Simulation summary

formula	system	method	remark	n-SBH shift relative to the undoped interface [eV]
Ir substituting for Ni at the NiSi(001)/Si(001) interface	1.12·10¹⁴ at./cm²	r²SCAN	an idealized interface; this method failed its lab check	0.01
TiN(111)/Si(111), O interstitial at the interface	1.95·10¹⁴ at./cm²	HSE	another sort of site lies lower; a lone dopant may differ; an idealized interface; the same calculation in r2SCAN failed its lab check	0.26
Pd(001) contact on GaAs(001) with Ga replaced by Al at the interface	1.56·10¹⁴ at./cm²	HSE	a coarse k-mesh; an idealized interface; the same calculation in r2SCAN failed its lab check on Si and Ge	0.00
Mo_Ti at the C49-TiSi2(010)/Si(001) interface	0.84·10¹⁴ at./cm²	r²SCAN	an idealized interface; this method failed its lab check	-0.01
substitutional W on the Ti site at the C54-TiSi2(010)/Si(001) interface	1.35·10¹⁴ at./cm²	HSE	an idealized interface; the same calculation in r2SCAN failed its lab check	0.04
Sb_Si at the HfSi2(010)/Si(001) interface	1.69·10¹⁴ at./cm²	HSE	an idealized interface; the same calculation in r2SCAN failed its lab check	-0.05
Er3Si5(0001) film on Si(111) substrate, Pt on the Er site at the interface	1.3·10¹⁴ at./cm²	HSE	another sort of site lies lower; a coarse k-mesh; an idealized interface; the same calculation in r2SCAN failed its lab check	0.18
Ga_Ge at the TiGe2(010)/Ge(001) interface	1.24·10¹⁴ at./cm²	r²SCAN	the Fermi level reaches a band edge; an idealized interface; this method failed its lab check	0.06